According to r2SCAN+rVV10, Tl2CuBeCl6 [P21/m] has a ρ of 4.64 g/cm3, a decomposition energy ΔEd (compound minus competing phases) of 22 meV per atom and a cohesive energy of the solid of 3.31 eV/atom.